Calculated properties

Compound  Symmetry  System  Method  Remark  Result
TaNi5  F-43m  +2.4% uniaxial strain along [111]  EAM (force field)  -  minimum optical phonon frequency ω_min at the Γ point (imaginary modes negative) -40.58 1/cm
orthorhombic copper silver sulfide  Pnma, orthorhombic  N dopant on a S site (N_{S}), under the most favorable growth conditions for the defect  r²SCAN with HSE06 band edges  -  defect formation energy at the valence band maximum (q = 0) 3.62 eV; defect formation energy at the valence band maximum (q = -1) 3.66 eV
monoclinic NH4Mo5S10·2NH3  Pm, monoclinic  -  r²SCAN+rVV10  -  mass per unit volume 3.46 g/cc; energy above the lowest-energy combination of other phases 11 meV per atom; atomisation energy per atom 4.20 eV per atom; density of states at the Fermi level 0.24 per eV per atom
trigonal cesium plutonium tin iodide CsPuSnI6  P312, trigonal  -  r²SCAN+rVV10  -  spacing between the uppermost valence band and the next one of like spin 0.09 eV; splitting between the highest spin-up and highest spin-down valence states 0.31 eV
tetragonal Ti-Mo-Co compound Ti5MoCo4  P4/mmm, tetragonal  +1.5% biaxial (110) strain at constant perpendicular cell length  MACE-MPA-0 (machine-learned potential)  -  minimum optical phonon frequency ω_min at the Γ point (imaginary modes negative) 51.62 1/cm
tetragonal silver manganese indium chloride AgMnInCl6  P4_2nm, tetragonal  -  r²SCAN+U  -  E_hull 30 meV per atom; mass per unit volume 3.70 g/cc
triclinic copper zinc indium sulfide CuZn3InS5  P1, triclinic  In on the Zn site (In_{Zn}), Wyckoff site 1a, (x, y, z) = (0.0, 0.2, 0.4), atomic chemical potentials minimizing the defect formation energy  r²SCAN with HSE06 band edges  -  defect formation energy at the valence band maximum (q = +1) -1.02 eV; defect formation energy at the valence band maximum (q = 0) 1.13 eV; defect formation energy at the valence band maximum (q = -1) 3.52 eV
Zr3Cr2Ga6  Pmmn  -  r²SCAN  -  elastic stiffness constant C44 59.0 GPa; elastic stiffness constant C55 78.8 GPa; elastic stiffness constant C66 78.4 GPa
rhombohedral lithium barium technetium nitride Li3BaTcN3  R-3, rhombohedral  -  r²SCAN  -  ΔH_f -0.7 eV per atom
Ba5Si2N6  P212121  K on Ba's site, site 4a at 0.17 0.74 0.23  r²SCAN with HSE06 band edges  further charges may be stable  N_unpaired (q = 0) 1; N_unpaired (q = -1) 0.00
rhombohedral potassium silver iridium bromide K2AgIrBr6  R-3, rhombohedral  -  r²SCAN+rVV10  -  mean Bader charge on potassium atoms 0.86 e; mean Bader charge on silver atoms 0.57 e; mean Bader charge on iridium atoms 0.68 e; mean Bader charge on bromine atoms -0.49 e
tetragonal Ru-Ir-Cu compound RuIrCu  P4/nmm, tetragonal  -  GGA-PBEsol  -  electron-phonon resistivity at 300 K 14 μΩ-cm
Ca3BiN(110) on potassium hexachloroplatinate (110)  -  -  r²SCAN+rVV10  -  work of interfacial separation 1.46 J/m2; shortest film–substrate distance 2.66 Å
orthorhombic magnesium indium niobium nitride Mg2InNbN4  Pmn2_1, orthorhombic  -  r²SCAN  signs depend on the cell's orientation  linear EO (Pockels) coefficient r51 -1.23 pm/V; linear EO (Pockels) coefficient r13 -0.97 pm/V; linear EO (Pockels) coefficient r23 -0.77 pm/V; linear EO (Pockels) coefficient r42 -0.75 pm/V; linear EO (Pockels) coefficient r33 0.03 pm/V
NdMgNi4H7  F-43m  -  r²SCAN  -  Im ε_inter at ħω = 0.75 eV 22; Im ε_inter at ħω = 1.25 eV 11; Im ε_inter at ħω = 1.5 eV 18; Im ε_inter at ħω = 2 eV 11
monoclinic potassium silver chromium oxide KAgCrO4  P2_1/m, monoclinic  -  r²SCAN  -  average QTAIM atomic volume of K 20.1 Å3; average QTAIM atomic volume of Ag 19.3 Å3; average QTAIM atomic volume of Cr 7.1 Å3; average QTAIM atomic volume of O 16.4 Å3
SrCa2Po3  Immm  -  HSE  -  calculated electronic band gap 2.1 eV
triclinic CrSnB2O6  P-1, triclinic  -  r²SCAN+U  -  volume per atom 10 Å³/atom
orthorhombic PdTl2Br3F  Amm2, orthorhombic  -  r²SCAN + spin-orbit coupling  -  valence-band spin splitting 0.00 meV; conduction-band spin splitting Δ_c 0.00 meV; k-linear conduction-band spin-splitting coefficient 0.05 eV Å
Fm-3m Ir(111) on P63/mmc MoS2(0001)  -  -  r²SCAN+rVV10 with HSE06 band edges  this method failed a lab check: a barrier's change between two metals on one substrate  electron barrier height 0.66 eV; hole barrier height 0.78 eV
Ta5Ru6Cu  Immm  -  r²SCAN  -  mean Bader charge on tantalum atoms 1.28 e; mean Bader charge on ruthenium atoms -1.07 e; mean Bader charge on copper atoms -0.03 e
antimony selenide (100) grown on potassium hexachloropalladate(IV) (110)  -  -  r²SCAN+rVV10 with HSE06 band edges  -  VBO (Sb2Se3 relative to K2PdCl6) 1.46 eV; CBO (Sb2Se3 relative to K2PdCl6) 0.66 eV
tetragonal Y-Zr-In compound Y2ZrIn  P4/mmm, tetragonal  -  r²SCAN  -  reflectivity at 450 nm 46 %; reflectivity at 550 nm 56 %; reflectivity at 633 nm 58 %; reflectivity at 650 nm 59 %
trigonal MoNbSi4C6  P3m1, trigonal  -  GGA-PBEsol  -  minimum optical phonon frequency ω_min at the Γ point (imaginary modes negative) 32.57 1/cm
Dy2AuAl6Si4  R-3m  (10-14) surface, ending in Si over DyAl2  r²SCAN  -  E_surf 1.1 J/m2
strontium metaantimonate (10-12) grown on strontium titanate (100)  -  -  r²SCAN+rVV10 with HSE06 band edges  -  VBO (SrSb2O6 relative to SrTiO3) -1.29 eV; CBO (SrSb2O6 relative to SrTiO3) 0.235 eV
C8H4Cr2S8P2  Cmce  -  mBEEF  -  hole effective mass (harmonic mean over directions) 1.430 m_e
triclinic calcium mercury chloride CaHg2Cl6  P-1, triclinic  -  r²SCAN+rVV10  -  NN Hg–Cl separation 2.38 Å; NN Ca–Cl separation 2.69 Å
tetragonal Sc-Mg-Ru compound Sc2Mg2Ru  I4/mmm, tetragonal  -  r²SCAN+rVV10  -  ΔH_f -0.3 eV per atom
tetragonal silver magnesium tin selenide Ag2MgSnSe4  I-42m, tetragonal  negative charge carriers (e⁻)  r²SCAN + spin-orbit coupling  The undoped crystal's own electrons and holes change the coefficient by 10 μV/K or more up to 10¹⁸ per cm³ at 600 K and up to 10¹⁹ at 900 K, and the second set's often at heavier doping and lower temperature too. Those values hang on the gap, and on giving electrons and holes the same relaxation time. r2SCAN usually makes a gap too narrow. HSE06 gives these bands a gap of 0.97 eV  (PF/τ)_max (300 K) 1.2 ×10¹⁰ W/(m K² s); (PF/τ)_max (600 K) 3.4 ×10¹⁰ W/(m K² s); (PF/τ)_max (900 K) 9.3 ×10¹⁰ W/(m K² s)
MnSn4  I4/mmm  -  r²SCAN  -  bulk modulus B_0 54 GPa
sodium hydride (100) on magnesium germanium nitride (100)  -  -  r²SCAN+rVV10  -  work of interfacial separation 1.16 J/m2; shortest film–substrate distance 1.61 Å; dipole potential step across the interface -2.52 eV